Calculated properties

We ran r2SCAN on orthorhombic YNbNi10 (Pmmm) and found that its mean atomic volume is 13 Å^3/atom.
We ran r2SCAN on tetragonal LaCuOS (P4/nmm) and found that its frequency of the most intense Raman mode is 64 cm-1, its percent of the area under the Raman spectrum due to the strongest band is 44, its Raman scattering efficiency of the most intense mode is 1500 ×10⁻⁹ per cm per sr, its combined scattering efficiency of all Raman-active modes is 3300 ×10⁻⁹ per cm per sr and its directionally averaged high-frequency permittivity is 6.65.
When the O vacancy (V_O) in monoclinic LaBO3 (Wyck. 2e, frac. coords [0.83, 0.25, 0.88]) is calculated with r2SCAN with HSE06 band edges, the (2+/0) transition level above the valence band is 3.63 eV, the (2+/0) transition level below the conduction band is 2.62 eV, the (0/−) acceptor level above the valence band is 5.19 eV, the (0/−) acceptor level below the conduction band is 1.06 eV, the (−/2−) double acceptor level above the valence band is 5.52 eV and the (−/2−) double acceptor level below the conduction band is 0.73 eV.
When F on S's site in Mg5SeS4 (I4/mmm) (site 4e at 0 0 0.1, in the growth that favours it most) is calculated with r2SCAN with HSE06 band edges, the formation energy (charge +1, Fermi level at VBM) is -1.51 eV, the formation energy (charge 0, Fermi level at VBM) is 1.91 eV and the formation energy (charge -1, Fermi level at VBM) is 5.49 eV.
We ran HSE06 + spin-orbit coupling on n-type carriers in monoclinic SbB3O6 (C2) and found that its thermoelectric power (TEP) at 600 K with doping of 1e+18 per cubic centimetre is -577 μV K⁻¹, its thermoelectric power (TEP) at 600 K with doping of 1e+19 per cubic centimetre is -380 μV K⁻¹, its thermoelectric power (TEP) at 600 K with doping of 1e+20 per cubic centimetre is -192 μV K⁻¹ and its thermoelectric power (TEP) at 600 K with doping of 1e+21 per cubic centimetre is -64 μV K⁻¹.
We ran HSE06+D3(BJ) on rhombohedral AlGaSnI6 (R3) ([1-100] axis strained uniaxially by +0.5%) and found that its softest optical mode frequency at q = 0 (negative if unstable) is 25.14 cm-1.
When monoclinic AgUBr5 (C2/c) is calculated with HSE06, the calculated VBM–CBM gap is 3.0 eV.
When monoclinic BaPt2In3 (C2/m) is calculated with r2SCAN, the average QTAIM charge of Ba is 1.29 e, the average QTAIM charge of Pt is -1.28 e and the average QTAIM charge of In is 0.42 e.